Calculated properties

| compound | symmetry | case | method | remark | result |
|---|---|---|---|---|---|
| Rh2Ni3 intermetallic | - | (0001) slab, ~10 Å thick ({111} of the parent cubic lattice), outermost Ni replaced by Co | PBEsol+SOC | - | work function 5.03 eV |
| HoI2Cl | C2/m | - | r2SCAN+rVV10 | 4f levels left out | energy above hull 20 meV/atom; density 4.80 g/cm³; formation energy with spin-orbit coupling -1.934 eV/atom |
| CsLuMgSe3 (cesium lutetium magnesium selenide) | Cmcm | - | r2SCAN+rVV10 | - | field gradient Vzz (Cs) 6.32 ×10²¹ V/m²; field gradient's asymmetry (Cs) 0.01; quadrupole coupling size (Cs) 0.525 MHz; highest NQR line (Cs) 0.112 MHz; field gradient Vzz (Lu) 9.68 ×10²¹ V/m²; field gradient's asymmetry (Lu) 0.41 |
| CsKNbCl6 | P-31c | - | hybrid DFT (HSE06) | - | calculated band gap 1.66 eV |
| ordered Hg0.5Zn0.5Se0.875S0.125 | P1 | - | Stillinger-Weber (force field) | - | volume 24.9 Å³/atom |
| Mn2CrV3(PO4)6 | P1 | - | hybrid DFT (HSE06) | - | sizes of the largest moments within atomic spheres (Mn) 4.37 μB; sizes of the largest moments within atomic spheres (Cr) 2.41 μB; sizes of the largest moments within atomic spheres (V) 1.51 μB |
| β-LiRhO2 | - | - | DFT (r2SCAN) | - | electron Frohlich coupling 2.18; electron polaron binding 121 meV; electron polaron mass 1.9 m_e; hole Frohlich coupling 4.15; hole polaron binding 237 meV; hole polaron mass 12 m_e |
| Sr3Al3TaSi2O14 | P321 | - | DFT (r2SCAN) | - | nearest neighbours (Si–O) 1.60 Å; nearest neighbours (Al–O) 1.76 Å; nearest neighbours (Ta–O) 1.98 Å; nearest neighbours (Sr–O) 2.52 Å |
| Sc4Ti3O12 (scandium titanium oxide) | P-1 | - | DFT (r2SCAN) | - | density 4.20 g/cm³; cohesive energy 6.98 eV/atom |
| CaCu4In intermetallic | F-43m | - | DFT (r2SCAN) | - | bulk modulus 98 GPa |
| glassy Nb28.57O71.43 | - | Ag in an interstitial position, mean value for the sites sampled | hybrid DFT (HSE06) | this method failed its lab check; a learned potential made the glass | transition level above valence band (+3/+2) 1.83 eV; transition level below conduction band (+3/+2) 2.48 eV; transition level above valence band (+2/+1) 1.11 eV; transition level below conduction band (+2/+1) 3.21 eV; transition level above valence band (+3/+1) 1.47 eV; transition level below conduction band (+3/+1) 2.84 eV |
| CdScF5 | C2/c | - | DFT (r2SCAN) | - | distance to the next valence band 0.20 eV |
| MgAg2GeSe4 | I-4 | - | hybrid DFT (HSE06) | without LO-TO splitting | top optical phonon 277 cm-1 |
| Cd3Hg3Se2Te4 | Cm | -1.2% axial strain in the [010] direction | DFT (PBEsol) | without LO-TO splitting | top optical phonon 176 cm-1 |
| ordered W0.5Mo0.5Se0.25Te1.75 | Cm | (100)-plane biaxial strain: +2% | rev-vdW-DF2 | doubtful: two programs disagree under rev-vdW-DF2 | energy relative to the unstrained cell 9.195 meV/atom |
| Hf3Zr3PtBi2 intermetallic | P-62m | - | DFT (r2SCAN) | - | field gradient Vzz (Hf) -10.8 ×10²¹ V/m²; quadrupole coupling size (Hf) 883 MHz; highest NQR line (Hf) 177 MHz; field gradient Vzz (Zr) 6.55 ×10²¹ V/m²; field gradient's asymmetry (Zr) 0.93 |
| PdAgSn2 intermetallic | P-3m1 | - | DFT (r2SCAN) | - | energy of formation -0.21 eV/atom |
| Ba4YbRu3O12 (barium ytterbium ruthenium oxide) | Cm | T = 600 K | DFT (r2SCAN) | - | cubic forces at classical thermal displacements percent of harmonic 24; four phonon percent of heat carrying phonons scattering 19; tunnelling percent of conductivity 38 |
| NiPt3Se4 (nickel platinum selenide) | Fmmm | - | SevenNet-l3i5 (machine-learned potential) | - | bulk modulus 96 GPa |
| MoSSe monolayer (Se side down)/Mg(0001) interface | - | - | r2SCAN+rVV10 with HSE06 band edges | this method failed a lab check: a barrier's change between two contacts, against spectra | electron barrier 0.560 eV; hole barrier 1.39 eV |
| MgAl2 intermetallic | I41/amd | (103) face, terminated by MgAl2 over MgAl2, pattern: 2 of 2 that end so | DFT (r2SCAN) | - | outer atoms move out from slab middle (Mg) -0.05 Å; outer atoms move out from slab middle (Al) -0.20 Å |
| LiBiMnBr6 (lithium bismuth manganese bromide) | P-31c | - | r2SCAN+SOC | - | magnetic anisotropy constant -0.020 MJ/m³; magnetic anisotropy energy -0.032 meV per magnetic atom |
| ordered Hg0.75Zn0.25S | P-43m | hole self-trapping | r2SCAN+rVV10 | no self-trapped carrier was found | trapping energy 0.00 eV |
| Ca2Pt3AgGa4 intermetallic | P-4m2 | - | DFT (r2SCAN) | - | elastic constant (C11) 117 GPa; elastic constant (C12) 80.5 GPa; elastic constant (C13) 105 GPa; elastic constant (C33) 136 GPa; elastic constant (C44) 29.4 GPa; elastic constant (C66) 17.5 GPa |
| body-centered cubic Li(110)/orthorhombic PtGe2(010) interface, coincidence cell 4 | - | - | r2SCAN+rVV10 | - | work of separation 2.19 J/m²; shortest distance across 2.46 Å; contact potential -1.46 eV |
| Sr4GeP | P4/mmm | - | DFT (r2SCAN) | - | unscreened plasma energy of free electrons 2.30 eV; least unscreened plasma energy over polarisations 2.22 eV; lowest plasmon 0.82 eV; width of clear window above plasmon 0.41 eV; sunlight absorbed by an opaque piece 71 %; daylight through a 10 nm film 53 % |
| KLiZrO3 (potassium lithium zirconium oxide) | Cmcm | - | DFT (r2SCAN) | - | energy of formation -2.81 eV/atom |
| YBO2Te | Cmc21 | - | DFT (r2SCAN) | - | calculated non-polar reference's band gap 2.12 eV |
| Rb5Li6B11O22 | C2 | - | DFT (r2SCAN) | - | bulk over shear modulus 2.07; longitudinal sound speed 5.33 km/s; transverse sound speed 2.89 km/s; mean sound speed 3.22 km/s; Debye temperature 415 K; minimum lattice thermal conductivity 1.2 W/(m K) |
| CuCoSnSe4 (copper cobalt tin selenide) | Imma | (001)-plane biaxial strain: +3% | HSEsol | - | calculated band gap 0.81 eV |
| bilayer LuOI | - | - | r2SCAN+rVV10 | - | work of separation 0.268 J/m²; shear stiffness 14.2 GPa/nm; gap between the layers' outermost nuclei 3.288 Å |
| CuInTeS | Cc | electron carriers | HSE06+SOC | - | Seebeck coefficient at 900 K (doping 1e+18 per cm³) -381 μV/K; Seebeck coefficient at 900 K (doping 1e+19 per cm³) -199 μV/K; Seebeck coefficient at 900 K (doping 1e+20 per cm³) -94 μV/K |